antiperovskite Lu₃AlC (Pm3̄m) by r2SCAN -> imaginary part of the dielectric constant due to interband transitions at 3 eV 26, imaginary part of the dielectric constant due to interband transitions at 5 eV 6.0
HfNi4P2 (P42/mnm) by r2SCAN -> imaginary part of the dielectric constant due to interband transitions at 3 eV 11, imaginary part of the dielectric constant due to interband transitions at 5 eV 8.3
cubic VMo₃ (Fm3̄m) by r2SCAN -> imaginary part of the dielectric constant due to interband transitions at 0.5 eV 53, imaginary part of the dielectric constant due to interband transitions at 0.75 eV 28, imaginary part of the dielectric constant due to interband transitions at 1 eV 41, imaginary part of the dielectric constant due to interband transitions at 1.25 eV 39, imaginary part of the dielectric constant due to interband transitions at 1.5 eV 35, imaginary part of the dielectric constant due to interband transitions at 2 eV 28
tetragonal La₂GaAl₇ (P4mm) by r2SCAN -> imaginary part of the dielectric constant due to interband transitions at 3 eV 22, imaginary part of the dielectric constant due to interband transitions at 5 eV 7.2
IrSb (P63/mmc) by r2SCAN -> imaginary part of the dielectric constant due to interband transitions at 0.5 eV 13, imaginary part of the dielectric constant due to interband transitions at 0.75 eV 15, imaginary part of the dielectric constant due to interband transitions at 1 eV 20, imaginary part of the dielectric constant due to interband transitions at 1.25 eV 18, imaginary part of the dielectric constant due to interband transitions at 1.5 eV 18, imaginary part of the dielectric constant due to interband transitions at 2 eV 12
tetragonal Pd₂PtZn₃ (P4/mmm) by r2SCAN -> imaginary part of the dielectric constant due to interband transitions at 3 eV 9.2, imaginary part of the dielectric constant due to interband transitions at 5 eV 6.7
hexagonal Ti₆PtSe₂ (P6̄2m) by r2SCAN -> imaginary part of the dielectric constant due to interband transitions at 0.5 eV 81, imaginary part of the dielectric constant due to interband transitions at 0.75 eV 69, imaginary part of the dielectric constant due to interband transitions at 1 eV 36, imaginary part of the dielectric constant due to interband transitions at 1.25 eV 40, imaginary part of the dielectric constant due to interband transitions at 1.5 eV 36, imaginary part of the dielectric constant due to interband transitions at 2 eV 25
cubic TiMnCoRh (F4̄3m) by r2SCAN -> imaginary part of the dielectric constant due to interband transitions at 3 eV 29, imaginary part of the dielectric constant due to interband transitions at 5 eV 9.3